C3H3KO3 in P21/c; r²SCAN+rVV10; effective mass of electrons in the layer plane: 2.8 m_0; electron effective mass m_n* (density of states): 4.9 m_0; CB effective density of states at 300 K: 2.7e+20 per cm³; energy offset of the second conduction band from the first: 0.00 eV; hole effective mass: 15 m_0; effective mass of holes within the layers: 13 m_0
Ga2Al3P5 in R3m, +1.2% uniaxial strain along [11-20]; PBEsol; cell volume per atom: 20 Å³ per atom